Cs2CaMgF6 in Fm-3m was studied in DFT (PBEsol), where its m$_{e}$* equals 0.43 m_0.